Computed values

According to DFT (PBEsol), VCuPd2 (I-4m2) has a volume of the unit cell (Z = 2) of 106.8 Å³ and a volume per atom of 13.35 Å³.
At the rev-vdW-DF2 level, 1T-TaSe2 (P-3m1) shows a volume of the conventional unit cell (3 atoms) of 65.40 Å³.